triclinic Cu3Nb2O8 (No. 2), for T = 600 K by r2SCAN -> median group velocity of heat-carrying phonons along the direction of lowest thermal conductivity 1.7 km s⁻¹, median lifetime of heat-carrying phonons along the direction of lowest thermal conductivity 5.6 ps